Calculated properties

crystal, space group, method, distance to the convex hull [meV/atom], energy of cohesion [eV per atom], total density of states (TDOS) at EF [per eV per atom], Sommerfeld constant without mass enhancement [mJ/(mol K²)], crystal density [g/cm3], formation enthalpy with spin-orbit coupling [eV per atom]
PtCuZn6, R-3m, r2SCAN, 86, 2.49, 0.22, 4.16, 9.93, -0.182
Ba5Ga2Bi, I4/mcm, r2SCAN, 0.0, 2.91, 0.45, 8.48, 5.17, -0.631